Simulation summary

formula & symmetry & method & remark & hole conductivity effective mass (directional harmonic mean) [m0] \\
\hline
MgCu2SiS2Te2 & C2 & WC & doubtful & 0.393 \\